DFT results

## Be4MgTe5 [I-4m2]
r2SCAN results
volume of the conventional unit cell: 493.7 Å³
number of formula units Z: 2
volume per atom: 24.68 Å³

## ordered Sn0.5Ge2Si0.5N4 [Pm]
PBEsol results
volume of the unit cell (14 atoms): 177.7 Å³

## CsAcS2 [P6_3/mmc]
SevenNet-l3i5+D3(BJ) (machine-learned potential) results
unit-cell volume (8 atoms): 266.8 Å³

## Si5C [P-6m2]
MEAM (force field) results
unit cell volume (12 atoms): 199.7 Å³
volume per atom: 16.64 Å³

## Ti5WZn2 [I4/mmm]
PET-OMAD-S (machine-learned potential) results
unit cell volume (Z = 2): 247.8 Å³
volume per atom: 15.49 Å³

## ordered SnCdS1.5Te0.5 [P4mm]
PBEsol results
cell volume: 193.6 Å³
number of atoms in the cell: 8

## Tl2Ba2PbCu2O8 [I4/mmm]
r2SCAN results
volume of the conventional unit cell: 463.5 Å³
number of formula units Z: 2

## Cd4CoCu3 [P4/mmm]
PBEsol results
cell volume (8 atoms): 121.6 Å³

## InBP2 [P-4m2]
revTPSS results
cell volume V: 71.04 Å³
number of atoms in the cell: 4

## Ta3W2C5 [Immm]
PBE results
volume of the conventional unit cell: 218.1 Å³
number of atoms in the cell: 20

## CuIrS2 [P1]
r2SCAN results
unit cell volume (8 atoms): 133.7 Å³

## Mn2TiF8 [C2/m]
r2SCAN+U results
unit cell volume: 265.5 Å³
number of atoms in the cell: 22
volume per atom: 12.07 Å³

## TiNi2 [Fd-3m]
EAM (force field) results
unit cell volume: 308.5 Å³
number of formula units Z: 8

## CsRb2Au3As2 [R-3m]
r2SCAN+rVV10 results
volume of the conventional unit cell (hexagonal axes): 716.4 Å³
number of formula units Z: 3

## SrCaZnP2 [Cmc2_1]
AM05 results
volume of the conventional unit cell (20 atoms): 458.0 Å³

## ZnMnTe2 [Pmmm]
PBEsol results
unit cell volume: 90.33 Å³
number of atoms in the cell: 4